Calculated properties

Sc6NiGe2 (space group P-62m)
functional: DFT (r2SCAN)
stiffness matrix element C11: 137 GPa
stiffness matrix element C12: 56.0 GPa
stiffness matrix element C13: 74.0 GPa
stiffness matrix element C33: 89.6 GPa
stiffness matrix element C44: 59.5 GPa

Zr2Fe2GeSiC (space group Cm, No. 8)
functional: DFT (r2SCAN)
stiffness matrix element C46: -4.7 GPa

LaLuO3 (space group R-3, No. 148)
functional: DFT (r2SCAN)
stiffness matrix element C15: 11.7 GPa

CuRhSe4 (space group P2/m, No. 10)
functional: DFT (r2SCAN)
stiffness matrix element C46: -5.4 GPa

Ca2MnVO7 (space group Cm, No. 8)
functional: r2SCAN+U and HSE06
stiffness matrix element C11: 132 GPa
stiffness matrix element C12: 56.3 GPa
stiffness matrix element C13: 67.5 GPa
stiffness matrix element C22: 103 GPa
stiffness matrix element C23: 68.6 GPa
stiffness matrix element C33: 113 GPa

Pd2Ga2Al (space group P-3m1, No. 164)
functional: DFT (r2SCAN)
stiffness matrix element C11: 200 GPa
stiffness matrix element C12: 90.4 GPa
stiffness matrix element C13: 89.1 GPa
stiffness matrix element C33: 270 GPa
stiffness matrix element C44: 40.9 GPa
stiffness matrix element C14: -6.4 GPa

Sc3Ni3Zn (space group Cmcm, No. 63)
functional: DFT (r2SCAN)
stiffness matrix element C44: 50.2 GPa
stiffness matrix element C55: 38.3 GPa
stiffness matrix element C66: 40.5 GPa

ScHf5N6 (space group C2/m)
functional: DFT (r2SCAN)
stiffness matrix element C46: 42.5 GPa

BaGeP (space group P2_1/m, No. 11)
functional: r2SCAN+rVV10
stiffness matrix element C46: 0.0 GPa

Sc2CoCuGa4 (space group Amm2, No. 38)
functional: DFT (r2SCAN)
stiffness matrix element C11: 177 GPa
stiffness matrix element C12: 107 GPa
stiffness matrix element C13: 61.5 GPa
stiffness matrix element C22: 204 GPa
stiffness matrix element C23: 63.2 GPa
stiffness matrix element C33: 196 GPa

AuZn2 (space group Cmcm, No. 63)
functional: DFT (r2SCAN)
stiffness matrix element C44: 34.1 GPa
stiffness matrix element C55: 51.1 GPa
stiffness matrix element C66: 35.8 GPa

Zn3Mo2O9 (space group P2_1/m, No. 11)
functional: DFT (r2SCAN)
stiffness matrix element C11: 91.0 GPa
stiffness matrix element C12: 38.0 GPa
stiffness matrix element C13: 23.3 GPa
stiffness matrix element C22: 128 GPa
stiffness matrix element C23: 35.6 GPa
stiffness matrix element C33: 69.7 GPa

Te2Se (space group P6_3mc, No. 186)
functional: r2SCAN+rVV10 and r2SCAN
stiffness matrix element C11: 67.7 GPa
stiffness matrix element C12: 23.9 GPa
stiffness matrix element C13: 15.5 GPa
stiffness matrix element C33: 30.5 GPa
stiffness matrix element C44: 9.2 GPa

SrMg3(P2O7)2 (space group P2_1/c, No. 14)
functional: DFT (r2SCAN)
stiffness matrix element C44: 60.9 GPa
stiffness matrix element C55: 60.7 GPa
stiffness matrix element C66: 61.3 GPa
stiffness matrix element C15: -2.4 GPa
stiffness matrix element C25: 6.7 GPa
stiffness matrix element C35: 7.3 GPa

MnSiON (space group Pca2_1, No. 29)
functional: r2SCAN+U and HSE06
stiffness matrix element C44: 67.3 GPa
stiffness matrix element C55: 26.2 GPa
stiffness matrix element C66: 21.3 GPa

TiGeSe4 (space group Cmc2_1, No. 36)
functional: r2SCAN+rVV10
stiffness matrix element C11: 126 GPa
stiffness matrix element C12: 15.5 GPa
stiffness matrix element C13: 16.5 GPa
stiffness matrix element C22: 32.2 GPa
stiffness matrix element C23: 16.2 GPa
stiffness matrix element C33: 86.0 GPa

Cr2MnIrN (space group Pmm2)
functional: DFT (r2SCAN)
stiffness matrix element C44: 99.9 GPa
stiffness matrix element C55: 92.9 GPa
stiffness matrix element C66: 103 GPa

Ca2ZnMnO5 (space group Cmc2_1, No. 36)
functional: r2SCAN+U
stiffness matrix element C44: 70.1 GPa
stiffness matrix element C55: 37.9 GPa
stiffness matrix element C66: 66.2 GPa

Sc3Ag2Al2 (space group Cmmm, No. 65)
functional: DFT (r2SCAN)
stiffness matrix element C44: 21.7 GPa
stiffness matrix element C55: 75.9 GPa
stiffness matrix element C66: 47.0 GPa

V9Se8 (space group P1, No. 1)
functional: DFT (r2SCAN)
stiffness matrix element C24: -3.2 GPa
stiffness matrix element C25: 4.5 GPa
stiffness matrix element C26: -0.2 GPa
stiffness matrix element C34: 5.4 GPa
stiffness matrix element C35: 8.3 GPa
stiffness matrix element C36: -1.9 GPa

C13H10N4S (space group C2/c)
functional: r2SCAN+rVV10
stiffness matrix element C11: 34.5 GPa
stiffness matrix element C12: 10.7 GPa
stiffness matrix element C13: 5.7 GPa
stiffness matrix element C22: 14.2 GPa
stiffness matrix element C23: 8.0 GPa
stiffness matrix element C33: 18.2 GPa

AgMgP2O7 (space group C2)
functional: DFT (r2SCAN)
stiffness matrix element C11: 179 GPa
stiffness matrix element C12: 54.0 GPa
stiffness matrix element C13: 77.9 GPa
stiffness matrix element C22: 211 GPa
stiffness matrix element C23: 109 GPa
stiffness matrix element C33: 190 GPa

Ba2Zn5Ga3 (space group P-4m2)
functional: DFT (r2SCAN)
stiffness matrix element C11: 95.6 GPa
stiffness matrix element C12: 17.7 GPa
stiffness matrix element C13: 41.9 GPa
stiffness matrix element C33: 66.9 GPa
stiffness matrix element C44: 33.8 GPa
stiffness matrix element C66: 17.0 GPa

ZnV3O7 (space group P-1, No. 2)
functional: r2SCAN+U
stiffness matrix element C45: -9.3 GPa
stiffness matrix element C46: -3.4 GPa
stiffness matrix element C56: 6.0 GPa

Cd(CH4N2S)2(SCN)2 (space group P-1, No. 2)
functional: r2SCAN+rVV10
stiffness matrix element C45: -4.7 GPa
stiffness matrix element C46: 2.2 GPa
stiffness matrix element C56: 0.1 GPa

Zr2B (space group Cmcm, No. 63)
functional: DFT (r2SCAN)
stiffness matrix element C11: 240 GPa
stiffness matrix element C12: 94.6 GPa
stiffness matrix element C13: 58.8 GPa
stiffness matrix element C22: 145 GPa
stiffness matrix element C23: 74.0 GPa
stiffness matrix element C33: 289 GPa

NdCoGe3 (space group I4mm, No. 107)
functional: DFT (r2SCAN)
stiffness matrix element C11: 191 GPa
stiffness matrix element C12: 66.1 GPa
stiffness matrix element C13: 64.2 GPa
stiffness matrix element C33: 185 GPa
stiffness matrix element C44: 51.6 GPa
stiffness matrix element C66: 61.1 GPa

LaIn3Se6 (space group P2_1/m, No. 11)
functional: r2SCAN+rVV10
stiffness matrix element C11: 91.1 GPa
stiffness matrix element C12: 52.4 GPa
stiffness matrix element C13: 48.9 GPa
stiffness matrix element C22: 109 GPa
stiffness matrix element C23: 33.0 GPa
stiffness matrix element C33: 78.1 GPa

Mg8Sn2Si (space group C2/m, No. 12)
functional: DFT (r2SCAN)
stiffness matrix element C46: 0.3 GPa

Ag2S (space group Cmcm, No. 63)
functional: DFT (r2SCAN)
stiffness matrix element C11: 118 GPa
stiffness matrix element C12: 55.9 GPa
stiffness matrix element C13: 31.8 GPa
stiffness matrix element C22: 50.8 GPa
stiffness matrix element C23: 19.2 GPa
stiffness matrix element C33: 30.7 GPa

Ca2Pt2Au (space group C2/c, No. 15)
functional: DFT (r2SCAN)
stiffness matrix element C46: 7.8 GPa

LaY2Co2 (space group C2/c, No. 15)
functional: DFT (r2SCAN)
stiffness matrix element C11: 47.2 GPa
stiffness matrix element C12: 39.6 GPa
stiffness matrix element C13: 20.5 GPa
stiffness matrix element C22: 61.2 GPa
stiffness matrix element C23: 40.5 GPa
stiffness matrix element C33: 81.7 GPa